First-principles data

AgCuSi (P63/mmc) by PET-MAD-S 1.6 (machine-learned potential) → cell volume (6 atoms) 86.93 Å³, volume per atom 14.49 Å³
AlCuGa₂O₅ (P3m1, No. 156) by rev-vdW-DF2 → cell volume 96.45 Å³, number of formula units Z 1
CoAuSi2 (Pmn21) by PBE → cell volume 114.4 Å³, number of atoms in the cell 8
Al₄Mn₈Sc (C2, No. 5) by PBE → cell volume 344.8 Å³, number of atoms in the cell 26, volume per atom 13.26 Å³
GaNbNi₆ (P6̄m2, No. 187) by r2SCAN → cell volume 92.40 Å³, number of atoms in the cell 8
CaMoF6 (R-3) by r2SCAN+U → cell volume (hexagonal axes, 24 atoms) 391.2 Å³
MoS₂Se₂W (P3m1, No. 156) by GFN1-xTB (tight binding) (remark: doubtful: it relaxed to a cell whose proportions differ from the given one's by over 8%) → cell volume 108.6 Å³, number of formula units Z 1
BaMgSe₂ (Cmcm, No. 63) by PBEsol → cell volume (Z = 4) 461.9 Å³
LiPS (P21/m) by r2SCAN+rVV10 → cell volume 111.1 Å³, number of atoms in the cell 6
Ba2HgAsP (Cmc21) by r2SCAN → cell volume (20 atoms) 636.0 Å³
As₂PbSi (R3m, No. 160) by PBE+D3(BJ) → cell volume (hexagonal axes, Z = 3) 340.4 Å³, volume per atom 28.36 Å³
GePbS₄ (P2₁/c, No. 14) by r2SCAN → cell volume (24 atoms) 681.1 Å³
alpha-lead difluoride by PBEsol → cell volume (Z = 4) 189.0 Å³
Mg₃Se₅TeZn₃ (P3m1, No. 156) by HSE06 → cell volume 307.8 Å³, number of atoms in the cell 12
O₈SnTi₃ (R3̄, No. 148) by PBEsol → cell volume (hexagonal axes) 356.3 Å³, number of formula units Z 3
GeZr2O6 (C2) by PBEsol → cell volume 308.0 Å³, number of formula units Z 2
NbO₉Te₃ (Cc, No. 9) by r2SCAN → cell volume (Z = 4) 782.1 Å³, volume per atom 15.04 Å³
germanium carbide (R3̄m, No. 166) by r2SCAN → cell volume (hexagonal axes, 12 atoms) 148.0 Å³
Si6Ge5Sn (P3m1) by MACE-MPA-0 (machine-learned potential) → cell volume (12 atoms) 272.4 Å³
Cd₂O₄SnZn (P3m1, No. 156) by MACE-MPA-0 (machine-learned potential) → cell volume 129.5 Å³, number of formula units Z 1
Ba₃Cu₂O₅S₂Sc₂ (I4/mmm, No. 139) by HISS → cell volume 463.8 Å³, number of formula units Z 2, volume per atom 16.57 Å³
A15 niobium stannide (Pm3̄n, No. 223) by PBEsol → cell volume (Z = 2) 145.3 Å³, volume per atom 18.16 Å³
AgLiNbO₆Ta (R3, No. 146) by MACE-MPA-0 (machine-learned potential) → cell volume (hexagonal axes) 361.2 Å³, number of atoms in the cell 30
La5Mg3 (P4/mmm) by r2SCAN → cell volume 267.0 Å³, number of atoms in the cell 8, volume per atom 33.37 Å³